r²SCAN+rVV10 run on C15H12Cl2O2 in P-1, triclinic finished: mean Bader basin volume (C) = 9.8 Å³, mean Bader basin volume (H) = 6.0 Å³, mean Bader basin volume (O) = 17.1 Å³, mean Bader basin volume (Cl) = 29.5 Å³
r2SCAN run on NiIr3B3 in R-3, rhombohedral finished: mean Bader basin volume (Ni) = 9.0 Å³, mean Bader basin volume (Ir) = 16.3 Å³, mean Bader basin volume (B) = 6.3 Å³
r2SCAN run on Na3LiPb3O8 in R-3m, rhombohedral finished: mean Bader basin volume (Na) = 8.5 Å³, mean Bader basin volume (Li) = 3.2 Å³, mean Bader basin volume (Pb) = 14.1 Å³, mean Bader basin volume (O) = 16.3 Å³
r2SCAN run on Y5PdZn4 in P4/mmm finished: mean Bader basin volume (Y) = 17.2 Å³, mean Bader basin volume (Pd) = 28.7 Å³, mean Bader basin volume (Zn) = 27.3 Å³